DFT results

Calculations on YbCdSn (P-62m) with r2SCAN yield a unit cell volume (9 atoms) of 231.5 Å³.
Calculations on HfZr2S2Se4 (P3m1) with r²SCAN+D3(BJ) yield a unit cell volume (9 atoms) of 219.6 Å³ and a volume per atom of 24.40 Å³.
With r2SCAN, we obtain for Bi3TiF13 (P63/mcm) a unit cell volume of 523.9 Å³, a number of atoms in the cell of 34 and a volume per atom of 15.41 Å³.
With PBEsol, we obtain for NiPd5Si3 (I-4m2) a unit cell volume (18 atoms) of 262.8 Å³.